Task: estimate the r²SCAN result for Y5HfN6 (space group C2/m, #12).
Answer: avg. Bader vol. (Y) 12.9 Å3, avg. Bader vol. (Hf) 11.5 Å3 and avg. Bader vol. (N) 15.3 Å3